| Crystal | Symmetry | Method | Result |
|---|---|---|---|
| VSbO₅ | #19 | r2SCAN | volume of the unit cell 426.7 Å³; number of atoms in the cell 28 |
| ZnUSbO₆ | #163 | r2SCAN+U | volume of the unit cell (Z = 2) 221.9 Å³ |